First-principles data

B1 CrN by DFT-PBE (remark: not the ground state; doubtful) => volume of the unit cell (Z = 4) 73.01 Å³